DFT results

When Pd3Ni3AgAu2In6 in R3 is calculated with PET-OMat-S (machine-learned potential), the unit-cell volume (hexagonal axes, 45 atoms) is 839.0 Å³.

We ran GGA-PBEsol on Hf8C5 in R-3m, No. 166 and found that its unit cell volume (hexagonal axes, 39 atoms) is 582.4 Å³.